Simulation summary

| Compound | Symmetry | Theory | Remark | Result |
|---|---|---|---|---|
| Bi₂Ge₂O₇ | C2/m | GGA-PBEsol | - | volume of the conventional unit cell 326.8 Å³; number of formula units Z 2 |
| MnFe₃Co₂Ni₂ | Amm2 | GGA-PBEsol | doubtful | volume of the conventional unit cell (16 atoms) 170.0 Å³ |
| Fr₂TlScCl₆ | Fm-3m | HSEsol | - | volume of the conventional unit cell 1331 Å³; number of atoms in the cell 40 |
| Ca₂PdBe₃ | R-3m | r²SCAN | - | volume of the conventional unit cell (hexagonal axes, Z = 3) 294.7 Å³ |
| Pd₂CuGa₆ | P-3m1 | r²SCAN | - | volume of the conventional unit cell (Z = 1) 151.0 Å³ |
| antimony trichloride (SbCl₃) | I-43m | r²SCAN | - | volume of the conventional unit cell 1564 Å³; number of atoms in the cell 32 |
| AgIn₅ | Cmmm | PET-OMat-S (machine-learned potential) | doubtful: it relaxed to a cell whose proportions differ from the given one's by over 8% | volume of the conventional unit cell (12 atoms) 306.9 Å³ |
| Hg2TeS | R3m | r2SCAN+rVV10 | - | volume of the conventional unit cell (hexagonal axes, 12 atoms) 360.6 Å³; volume per atom 30.05 Å³ |
| ZrSn2S2Se4 | Cm | rVV10 | - | volume of the conventional unit cell 467.4 Å³; number of atoms in the cell 18 |
| HfSi4C5 | I-4 | GFN1-xTB (tight binding) | - | volume of the conventional unit cell (Z = 2) 242.5 Å³ |
| Mg₂Au₅Ga | I4/mmm | r²SCAN | - | volume of the conventional unit cell (16 atoms) 275.2 Å³ |
| W₂ZrS₆ | P3m1 | DFT-LDA | - | volume of the conventional unit cell (Z = 1) 159.9 Å³ |
| Ti4VC2N3 | R3m | AM05 | - | volume of the conventional unit cell (hexagonal axes, Z = 3) 280.2 Å³ |
| Al3In3Se2S4 | P1 | PET-OMAD-S (machine-learned potential) | - | volume of the conventional unit cell 250.5 Å³; number of atoms in the cell 12 |
| Ag₃Br | Pmma | rev-vdW-DF2 | - | volume of the conventional unit cell 345.8 Å³; number of formula units Z 4 |
| ZrTi₂Si₂ | P4/mbm | PET-OMAD-S (machine-learned potential) | - | volume of the conventional unit cell 159.4 Å³; number of formula units Z 2 |
| triiron silicide (Fe₃Si) | Pm-3m | r²SCAN | - | volume of the conventional unit cell 46.47 Å³; number of formula units Z 1; volume per atom 11.62 Å³ |
| BiAl₃O₆ | Cm | GGA-PBE | - | volume of the conventional unit cell (Z = 2) 242.0 Å³ |
| CsBiO₂ | C2/c | r²SCAN | - | volume of the conventional unit cell (Z = 4) 393.0 Å³ |
| Fe₆Ga₂B | P-62m | GGA-PBEsol | - | volume of the conventional unit cell 99.04 Å³; number of formula units Z 1 |
| TaCo₄Ni₃Si₄ | Pm | PET-OMat-S (machine-learned potential) | - | volume of the conventional unit cell 139.8 Å³; number of formula units Z 1 |
| MnNbP₂ | P-3m1 | GGA-PBEsol | - | volume of the conventional unit cell 55.48 Å³; number of formula units Z 1 |
| Pb₂SiGe₃ | Cm | GGA-PBEsol | - | volume of the conventional unit cell (12 atoms) 331.3 Å³; volume per atom 27.61 Å³ |
| CsScV₂S₇ | C2 | r2SCAN+rVV10 | - | volume of the conventional unit cell (Z = 2) 572.2 Å³ |
| Cs₃CoBr₅ | I4/mcm | r2SCAN+rVV10 | - | volume of the conventional unit cell 1351 Å³; number of atoms in the cell 36 |
| zirconium molybdate (ZrMo₂O₈) | C2/m | rVV10 | - | volume of the conventional unit cell 334.4 Å³; number of atoms in the cell 22; volume per atom 15.20 Å³ |
| LN-type zinc metastannate | - | GGA-PBEsol | - | volume of the conventional unit cell (hexagonal axes) 338.0 Å³; number of atoms in the cell 30; volume per atom 11.27 Å³ |
| Na₂Cu₂CrTe₄ | C2/m | MACE-MPA-0 (machine-learned potential) | - | volume of the conventional unit cell (18 atoms) 449.8 Å³ |
| beta-H₂NiO₂ | - | vdW-DF-C09 | - | volume of the conventional unit cell 35.98 Å³; number of atoms in the cell 5 |
| GeSbI₂ | P-3m1 | r2SCAN+rVV10 | - | volume of the conventional unit cell 567.0 Å³; number of atoms in the cell 16 |
| Y₅Si₂As₂ | Cmce | r²SCAN | - | volume of the conventional unit cell (36 atoms) 848.9 Å³ |
| CdAsP | I2₁2₁2₁ | r²SCAN | - | volume of the conventional unit cell 286.5 Å³; number of atoms in the cell 12 |